Simulation summary

According to r²SCAN, Al3KSi (I4mm, No. 107) has a cell volume of 214.9 Å³, a number of atoms in the cell of 10 and a volume per atom of 21.49 Å³.

At the r²SCAN level, Mg10N (R-3m, No. 166) shows a cell volume (hexagonal axes) of 675.8 Å³, a number of atoms in the cell of 33 and a volume per atom of 20.48 Å³.

According to DFT-LDA, C2F6S (P2_1/m, No. 11) has a cell volume of 222.1 Å³ and a number of formula units Z of 2.

At the r2SCAN+D3(BJ) level, Mo2WS5Te (P3m1, No. 156) shows a cell volume (9 atoms) of 170.4 Å³ and a volume per atom of 18.93 Å³.

At the SevenNet-l3i5 (machine-learned potential) level, CdSiP2 (cadmium silicon phosphide) (P-4m2, No. 115) shows a cell volume of 87.00 Å³ and a number of atoms in the cell of 4.

According to GGA-PBEsol, In5ZnHf2Li4 (I4/mmm, No. 139) has a cell volume of 436.7 Å³, a number of atoms in the cell of 24 and a volume per atom of 18.20 Å³.

At the r²SCAN level, Ga2ZnFeSr (P4/mmm, No. 123) shows a cell volume (Z = 1) of 102.1 Å³.

According to r2SCAN+rVV10, PbBaTeO6 (P312, No. 149) has a cell volume of 147.8 Å³ and a number of formula units Z of 1.

At the GGA-PBE level, Ag2TaTi (P-6m2, No. 187) shows a cell volume (Z = 1) of 70.34 Å³.

At the optB88-vdW level, delafossite copper aluminum oxide (R-3m, No. 166) shows a cell volume (hexagonal axes) of 122.9 Å³, a number of atoms in the cell of 12 and a volume per atom of 10.24 Å³.

According to MACE-MPA-0 (a learned potential that was trained on PBE), at its own relaxed structure and not DFT's, ε-SnCu3 (Cmcm, No. 63) has a cell volume of 1155 Å³ and a number of formula units Z of 20.

At the PET-MAD-S 1.6 (machine-learned potential) level, Zr2Ge (I4/mcm, No. 140) shows a cell volume (12 atoms) of 242.2 Å³.

At the SevenNet-0 (machine-learned potential) level, Ga5P2As3 (R3m) shows a cell volume (hexagonal axes) of 675.2 Å³ and a number of formula units Z of 3.

According to r²SCAN, V2MoSi (P42/mmc) has a cell volume of 107.3 Å³ and a number of atoms in the cell of 8.

According to r²SCAN, Au2In4Sb (I4mm) has a cell volume (Z = 2) of 327.6 Å³ and a volume per atom of 23.40 Å³.

According to MACE-MPA-0 (machine-learned potential), Ag3O4 (silver(II,III) oxide) (P2_1/c, No. 14) has a cell volume of 192.0 Å³, a number of formula units Z of 2 and a volume per atom of 13.71 Å³.